First-principles data

Compound & Symmetry & Case & Theory & Result \\
\hline
La3VO6 & Cmc21 & - & HSE06 hybrid DFT & maximum on-site magnetic moment 1.44 μB; saturation magnetization 0.15 T; lowest energy among non-FM spin configurations, referenced to FM 0.0 meV per magnetic atom \\
tetragonal ordered PtCd$_{0.5}$Zn$_{0.5}$ & P4/mmm & - & r2SCAN meta-GGA & partial DOS of Pt 5d states at E$_F$ per eV and Pt atom 0.18; partial DOS of Cd 4d states at E$_F$ per eV and Cd atom 0.008; partial DOS of Zn 3d states at E$_F$ per eV and Zn atom 0.009 \\
tetragonal InLi$_4$Rh$_2$Tl & P-4m2 & - & r2SCAN meta-GGA & ε′(633 nm) -10; imaginary part of the dielectric function at 633 nm 12 \\
orthorhombic B$_2$BaGa$_2$O$_7$ (111) & Cmcm & terminated by a half layer of O, with GaB, O, O, a half layer of O and BO beneath & r2SCAN meta-GGA & surface energy per unit area 1.07 J m⁻² \\
monoclinic F$_8$InPd$_2$ & C2/m & uniaxial [010] strain of -0.5% & DFT (PBEsol) & lowest Γ-point phonon frequency excluding acoustic modes (imaginary reported as negative) 57.23 1/cm \\
orthorhombic MoRu$_5$V$_6$ & Cmmm & - & r2SCAN meta-GGA & saturation magnetization 0.21 T; degree of spin polarisation at the Fermi energy 65 % \\
triclinic Ag$_{16}$Cd$_7$Ge$_8$PdS$_{32}$ & P1 & - & r²SCANh & calculated density 4.82 g cm⁻³; formation energy with respect to competing phases 19 meV atom⁻¹ \\
rhombohedral ordered K$_{0.5}$Na$_{0.5}$BaBr$_3$ & R3 & - & HISS & theoretical bandgap 6.19 eV \\